DFT results

Cd₄P₂I₃ in Pbca, no. 61 was studied in rev-vdW-DF2, where its theoretical smallest direct gap equals 1.43 eV.

Within WC, NiGaO₃ in P6₃/mmc, no. 194 is found to have a magnetic moment per atom of 0.20 μB per atom.

Within r²SCAN, ThNi₂H₆(11-20) surface in P6/mmm, no. 191 (without spin polarization) is found to have a work function Φ of 4.02 eV.

Within r²SCAN, LaPdPt in Imma is found to have a ρλ product along the least favorable axis of 21.9 ×10⁻¹⁶ Ω m².

Within r²SCAN, DyPdGa in Pnma is found to have an absolute value of the nuclear quadrupole coupling constant of gallium of 29.0 MHz and a highest Ga NQR frequency of 14.6 MHz.

Within r²SCAN, the (110) surface of PtPb2 in I4/mcm is found to have a surface energy of 0.39 J/m^2.

Within MACE-MPA-0 (machine-learned potential), Cd₂SnSiBi₄ in I-42m, no. 121 (remark: without LO-TO splitting) is found to have a highest phonon wavenumber at q = 0 (without LO–TO splitting) of 260 cm⁻¹.

CsUOSe₂ in P2₁/m, no. 11 was studied in r2SCAN+rVV10, where its formation energy relative to the convex hull equals 64 meV atom⁻¹, its cohesive energy Ec equals 5.04 eV/atom, its volumetric mass density equals 5.80 g/cm^3 and its formation energy per atom including spin-orbit coupling equals -2.052 eV/atom.